DFT results

We ran r2SCAN on Tl-1212 TlSr2YCu2O7 and found that its electron mass (in the ab plane) is 0.72 m_e. We ran TPSS on MnS2 (space group Fmm2) and found that its net magnetic moment is 0.99 μB per atom. We ran r2SCAN on La3SiN4F (space group Pnma) and found that its mean longitudinal polar phonon is 57 meV. We ran r2SCAN on rock salt ScN and found that its density is 4.30 g/cm³ and its cohesive energy is 6.58 eV/atom. Measurements on it find a density of 4.21 g/cm³ (cubic, theoretical density) and a cohesive energy of 6.7 eV per atom (rock-salt).